When MgK2SiTeSe3 (space group No. 8) (on the lattice of MgTl2SiTeSe3) is calculated with r2SCAN meta-GGA (remark: doubtful), the mh* (harmonic average over directions) is 0.799 mₑ.
When Mn4Co11Ge5 (space group No. 166) is calculated with r2SCAN meta-GGA, the average Mn Bader charge is 0.60 e, the average Co Bader charge is -0.18 e and the average Ge Bader charge is -0.09 e.
When a-Ge–S (49 at.% Ge and 51 at.% S) is calculated with r2SCAN meta-GGA (remark: a learned potential made the glass), the static relative permittivity is 19.006.
When a-HfZrPbOx (Hf:Zr:Pb = 55:38:7) is calculated with r²SCAN+rVV10 (remark: a learned potential made the glass), the density (d) is 7.847 g/cm3, the Young's modulus (Y) is 127 GPa, the average cation coordination number is 6.36, the mean bond length ⟨d⟩ is 2.145 angstrom and the formation energy per atom is -3.58 eV per atom.
When Cd2BeSeTe2 (space group No. 44) is calculated with r2SCAN meta-GGA, the me* is 0.14 mₑ.
When Ta5Zn (space group No. 123) is calculated with r2SCAN meta-GGA, the ε′(633 nm) is -6.1 and the imaginary part of the dielectric function at 633 nm is 22.
We ran HSE06 hybrid DFT on Rb2LiMoF6 (space group No. 225) and found that its wavenumber of the lowest-lying optical phonon at the Brillouin zone centre (negative if imaginary) is 94.01 cm⁻¹.
We ran r2SCAN meta-GGA on Ti2Nb3Sn2 (space group C2/m) and found that its Ti-3d N(EF) per eV per Ti atom is 1.18, its Nb-4d N(EF) per eV per Nb atom is 0.74, its Sn-5s N(EF) per eV per Sn atom is 0.020 and its Sn-5p N(EF) per eV per Sn atom is 0.16.
When Li10SiP2S12 (space group No. 105) is calculated with r2SCAN meta-GGA, the me* is 0.56 mₑ.
When Nb2IrGa3 (space group No. 194) is calculated with r2SCAN meta-GGA, the Nb-site field-gradient asymmetry parameter is 0.00, the principal EFG component Vzz at the Ga site is -5.71 ×10²¹ V/m² and the Ga-site field-gradient asymmetry parameter is 0.43.
When Y2Cu2Se (space group No. 166) is calculated with r2SCAN meta-GGA (remark: metallic, and in good metals electrons carry most of the heat), the B/G is 3.19, the longitudinal sound velocity is 4.34 km/s, the shear-wave speed cs is 2.04 km/s, the mean sound speed is 2.30 km/s, the Debye temperature θD is 247 K and the minimum phonon thermal conductivity is 0.61 W m-1 K-1.
We ran r²SCAN+rVV10 on Sr2P2Se6 (space group No. 14) (at 300 K) and found that its lattice thermal conductivity κL of an individual 100 nm crystallite along the a axis is 0.93 W m-1 K-1, its intragranular κ_lat along the b axis (grain size 100 nm) is 0.90 W m-1 K-1 and its lattice thermal conductivity κL of an individual 100 nm crystallite along the c axis is 1.2 W m-1 K-1.